DFT results

Cs2YPuO6 [Fm-3m]
functional: r2SCAN meta-GGA
cell volume V: 662.8 Å³
number of formula units Z: 4